## FeNi5Zn2 (#139)
r2SCAN results
elastic constant (C11): 261 GPa
elastic constant (C12): 129 GPa
elastic constant (C13): 162 GPa
elastic constant (C33): 235 GPa
elastic constant (C44): 132 GPa
elastic constant (C66): 120 GPa

## Ti3TaNb (#12)
r2SCAN results
elastic constant (C46): -13.7 GPa

## TiNb5C4 (#12)
r2SCAN results
elastic constant (C11): 392 GPa
elastic constant (C12): 133 GPa
elastic constant (C13): 176 GPa
elastic constant (C22): 449 GPa
elastic constant (C23): 141 GPa
elastic constant (C33): 373 GPa

## Hf6IrIn2 (P-62m)
r2SCAN results
elastic constant (C11): 185 GPa
elastic constant (C12): 106 GPa
elastic constant (C13): 86.0 GPa
elastic constant (C33): 181 GPa
elastic constant (C44): 80.3 GPa

## ordered CoAs0.25P0.75 (#6)
r2SCAN results
elastic constant (C11): 350 GPa
elastic constant (C12): 127 GPa
elastic constant (C13): 116 GPa
elastic constant (C22): 316 GPa
elastic constant (C23): 125 GPa
elastic constant (C33): 290 GPa

## Ba2NiCuP2 (#187)
r2SCAN results
elastic constant (C11): 122 GPa
elastic constant (C12): 48.5 GPa
elastic constant (C13): 38.7 GPa
elastic constant (C33): 125 GPa
elastic constant (C44): 36.9 GPa

## ZnGa2Se2S2 (#1)
r2SCAN results
elastic constant (C24): -6.2 GPa
elastic constant (C25): 0.6 GPa
elastic constant (C26): 0.8 GPa
elastic constant (C34): -6.1 GPa
elastic constant (C35): -0.5 GPa
elastic constant (C36): -0.1 GPa

## LaIrCuAl5 (#44)
r2SCAN results
elastic constant (C11): 175 GPa
elastic constant (C12): 70.7 GPa
elastic constant (C13): 49.1 GPa
elastic constant (C22): 188 GPa
elastic constant (C23): 77.9 GPa
elastic constant (C33): 164 GPa